DFT results

When AsP$_3$Te$_6$ (Pm) is calculated with HSE06+D3(BJ) (remark: doubtful: the cell and its end members may not have kept one structure), the mixing energy relative to As$_2$Te$_3$ and P$_2$Te$_3$ in the R$\bar{3}$m structure is -2.315 meV atom⁻¹.